[DFT-PBE] Cd3Zn3S5Te (space group P3m1): unit-cell volume = 295.2 Å³, number of atoms in the cell = 12, volume per atom = 24.60 Å³